Na₂KP₃O₉ (P1̄), vacancy on the oxygen sublattice, site 2i at 0.26 0.58 0.87, in the growth that favours it most
functional: r²SCAN with HSE06 band edges
remark: further charges may be stable; From another starting structure this defect rearranged the whole cell, so a lower form exists, its energies are upper limits, and its levels may be wrong
formation energy with the Fermi level at midgap: 0.93 eV

Cu3N (Pm-3m), Mg on Cu's site, in equilibrium with the phases into which the crystal would decompose
functional: r²SCAN with HSE06 band edges
remark: further charges may be stable
formation energy with the Fermi level at midgap: 0.40 eV

ordered KMgAs₀.₅P₀.₅ (P4mm), carbon atom occupying an arsenic lattice site, in the growth that favours it most
functional: r²SCAN+rVV10 with HSE06 band edges
formation energy with the Fermi level at midgap: 2.34 eV

2H-MoS2 (P63/mmc), Sb on S's site, in the growth that favours it most
functional: r²SCAN+rVV10 with HSE06 band edges
formation energy with the Fermi level at midgap: 0.66 eV

ordered BeTe₀.₅Se₀.₅ (I4̄2d), nickel atom occupying a beryllium lattice site, in the growth that favours it most
functional: r²SCAN with HSE06 band edges
formation energy with the Fermi level at midgap: 0.88 eV

Rb2NaAl6F21 (C2), F vacancy, site 4c at 0.14 0.72 0.12, in the growth that favours it most
functional: r²SCAN with HSE06 band edges
remark: By its imaginary polar vibration the perfect crystal would distort at 0 K, and these numbers are for the undistorted form
formation energy with the Fermi level at midgap: -0.67 eV

ordered In₀.₈₇₅Ga₀.₁₂₅P (F4̄3m), indium antisite on the gallium site, in the growth that favours it most
functional: r²SCAN+rVV10 with HSE06 band edges
remark: Its formation energy is below zero at every Fermi level, so either the crystal takes up this defect in bulk, or a competing phase that would limit it isn't listed
formation energy with the Fermi level at midgap: -0.28 eV

BaY2Si2O7F2 (P-1), Zr on Y's site, site 2i at 0.17 0.2 0.62, in the growth that favours it most
functional: r²SCAN with HSE06 band edges
formation energy with the Fermi level at midgap: -0.05 eV